Simulation summary

formula, functional, work of separation (WoS) [J/m2], d_min (film–substrate) [Å], interfacial dipole energy [eV]
PbTi3O7(001) (P21/m) with a MgBr2(0001) (P-3m1) overlayer, r²SCAN+rVV10, 0.321, 3.05, -0.626